Calculated properties

Task: estimate the r²SCAN result for Al1 C1 In1 Sc2 [P4/mmm].
Answer: absorption of a small sphere in water (400 to 700 nm) 14 μm²/μm³ and absorption of a small sphere in water (700 to 1350 nm) 5.0 μm²/μm³

Q: What does r2SCAN+SOC give for Ag1 P15 [P-1] (remark: The undoped crystal's own electrons and holes change the coefficient by 10 μV/K or more up to 10¹⁸ per cm³ at 900 K, and the second set's often at heavier doping and lower temperature too. Those values hang on the gap, and on giving electrons and holes the same relaxation time. r2SCAN usually makes a gap too narrow. HSE06 gives these bands a gap of 1.64 eV)?
A: The undoped conductivity over relaxation time (best conducting, 600 K) is 0.00013 ×10¹⁸ per Ω m s, the undoped conductivity over relaxation time (best conducting, 900 K) is 0.010 ×10¹⁸ per Ω m s, the undoped conductivity over relaxation time (second, 600 K) is 8.4e-05 ×10¹⁸ per Ω m s, the undoped conductivity over relaxation time (second, 900 K) is 0.0067 ×10¹⁸ per Ω m s, the undoped conductivity over relaxation time (third, 600 K) is 5.5e-05 ×10¹⁸ per Ω m s and the undoped conductivity over relaxation time (third, 900 K) is 0.0037 ×10¹⁸ per Ω m s.

Task: estimate the HSE result for Zr on Al's site in Al7BN8 [Cm] (site 4b at 0.34 0.24 0.17) (remark: further charges may be stable).
Answer: emission width at 300 K (hole capture at charge 0) 0.70 eV

Q: What does PBEsol+DMFT give for neutral H at an interstitial site (H_i) in Cr1 Hf2 N3 [Immm] (30-site supercell)?
A: The largest lasting moment of a d shell in the paramagnet is 2.449 μB and the largest instantaneous moment of a d shell is 2.883 μB.

Q: What does r2SCAN+D3(BJ)-ATM give for Ca2 S4 Th1 [Cmmm]?
A: The mean electronic relative permittivity is 4.567 and the long-wavelength refractive index (mean over directions) is 2.137.

Q: What does r²SCAN give for antiperovskite Ti3InN?
A: The shear modulus is 68 GPa and the Young's modulus is 179 GPa.

Task: estimate the HSE result for CsSnBr3 [I4/mcm].
Answer: calculated band gap 1.16 eV

Q: What does GGA-PBEsol give for Fe1 Ir2 Zn1 [P4/mmm] (+1% biaxial strain parallel to (001))?
A: The density of states within about 0.4 eV of the Fermi level is 0.904 states/eV per atom, the largest spin moment on one atom is 2.292 μB, the orbital moment of the most magnetic element is 0.087 μB, the energy relative to the unstrained cell is 1.908 meV/atom and the mean in-plane stress, positive in tension is 2.281 GPa.